Simulation summary

According to DFT-HSE06, Re on the Ga site (Re_Ga) in a-InGaZnO4 (mean over sites) (remark: this method missed its lab check; a learned potential made the glass) has a vertical level above valence band (charge +2 to +3) of 0.47 eV, a vertical level below conduction band (charge +2 to +3) of 2.22 eV, a vertical level above valence band (charge +1 to +2) of 1.05 eV, a vertical level below conduction band (charge +1 to +2) of 1.64 eV, a vertical level above valence band (charge 0 to +1) of 1.53 eV and a vertical level below conduction band (charge 0 to +1) of 1.13 eV. Experiment gives HfS2 (phase not stated) a band gap of 2.0 eV (bulk). At the DFT-HSE06 level, hexagonal hafnium disulphide (HfS2) (P6_3mc, #186) shows a theoretical band gap of 1.93 eV. At the r²SCAN with HSE06 band edges level, P on the As site (P_As) in monoclinic Ti2RhIrAs2 (Pm, #6) (site 1b at 0.62 0.5 0.38, in the growth that favours it most) shows a formation energy with Fermi level in mid gap of 0.44 eV. According to r²SCAN+SOC, mobile holes (h⁺) in hexagonal caesium cadmium bromide (CsCdBr3) (P6_3/mmc, #194) has a Seebeck coefficient at 300 K (doping 1e+18 per cm³) of 564 μV/K, a Seebeck coefficient at 300 K (doping 1e+19 per cm³) of 370 μV/K, a Seebeck coefficient at 300 K (doping 1e+20 per cm³) of 212 μV/K and a Seebeck coefficient at 300 K (doping 1e+21 per cm³) of 89 μV/K. According to r²SCAN+U shifted to the HSE06 gap, orthorhombic MgNiPdO4 (Imma, #74) has a refractive index at 589 nm (along a) of 2.42, a refractive index at 589 nm (along b) of 2.58 and a refractive index at 589 nm (along c) of 2.64. According to DFT-r2SCAN, tetragonal MgPt5As (P4/mmm, #123) has a highest mode slope of 2.8 cm-1/GPa, a highest mode Gruneisen parameter of 2.10, a least Gruneisen parameter of modes from 50 cm-1 of 2.09 and a bulk modulus of 202 GPa. According to r²SCAN+U shifted to the HSE06 gap, RbCeIn2I6 (R3) has a refractive index at 589 nm (across c) of 2.02 and a refractive index at 589 nm (along c) of 1.99. At the r²SCAN+rVV10 with HSE06 band edges level, Te vacancy in Ag2HgGeTe3Se (Cm) (site 2a at 0.67 0 0.21, in the growth that favours it most) (remark: further charges may be stable) shows a formation energy with Fermi level in mid gap of 1.28 eV. According to GAM, tetragonal HfPt2Ni (P4/mmm, #123) has an energy of formation of -0.80 eV/atom. According to AM05, Tl3CuNb2Se12 (P21/c) (remark: it relaxed far from the starting structure) has an energy of formation of -0.45 eV/atom. According to DFT-r2SCAN, tetragonal NiIr3Ga4 (I4/mmm, #139) has a volume of 13.6 Å³/atom. According to DFT-r2SCAN, hexagonal Hf6NiTe2 (P-62m, #189) has a states at the Fermi level of 0.44 per eV per atom. At the DFT-r2SCAN level, ScFe2CoC (P4/mmm) shows a log moment slope with log volume of 1.81 and a hydrostatic bulk modulus of 138 GPa. According to DFT-r2SCAN, tetragonal Ti2Rh2BiAs (P-4m2, #115) has a lowest optical phonon at the zone centre (negative if imaginary) of 94.19 cm⁻¹. According to r²SCAN+rVV10 with HSE06 band edges, a Nb2B3 (010) [Cmcm] contact on Ca2Ge (100) [Pnma] (remark: this method failed a lab check: a barrier's change between two metals on one substrate) has an electron barrier of 0.10 eV and a hole barrier of 0.60 eV. According to r²SCAN+U, orthorhombic TiVO4 (Pmn2_1, #31) has an energy above hull of 28 meV/atom and a density of 3.99 g/cm³. At the SevenNet-l3i5 (machine-learned potential) level, tetragonal Ta2Ru (P4/mmm, #123) shows a volume of 16.8 Å³/atom. At the r²SCAN+rVV10 level, trigonal Ca2Ga2O2Se3 (P-3m1, #164) shows an elastic constant (C11) of 112 GPa, an elastic constant (C12) of 31.2 GPa, an elastic constant (C13) of 17.5 GPa, an elastic constant (C33) of 52.9 GPa, an elastic constant (C44) of 14.7 GPa and an elastic constant (C14) of -2.1 GPa. At the r²SCAN+rVV10 level, monoclinic PdGeS3 (C2/m, #12) (at 300 K) shows a lattice thermal conductivity within one 100 nm grain (a) of 0.90 W/(m K), a lattice thermal conductivity within one 100 nm grain (b) of 26 W/(m K) and a lattice thermal conductivity within one 100 nm grain (c) of 1.2 W/(m K). According to mBEEF, orthorhombic ordered Cd0.5Zn0.5S0.75Se0.25 (Amm2, #38) has a hole mass (harmonic mean over directions) of 0.416 m_e. According to DFT-r2SCAN, triclinic KYHP3O10 (P-1, #2) has an elastic constant (C24) of 10.7 GPa, an elastic constant (C25) of 3.8 GPa, an elastic constant (C26) of 1.9 GPa, an elastic constant (C34) of 12.7 GPa, an elastic constant (C35) of 3.2 GPa and an elastic constant (C36) of 5.5 GPa. According to DFT-r2SCAN, FeNi9Al2 (P4/mmm) has a states at the Fermi level per eV per atom of its element (Fe 3d) of 0.16, a states at the Fermi level per eV per atom of its element (Ni 3d) of 0.48 and a states at the Fermi level per eV per atom of its element (Al 3p) of 0.13. At the HSE03 level, rhombohedral Ta4Mo (R-3m, #166) (remark: without LO-TO splitting) shows a top optical phonon of 215 cm-1. At the DFT-r2SCAN level, CuScTeO6 (P42nm) shows a mean electron mass of 11.00 m_e.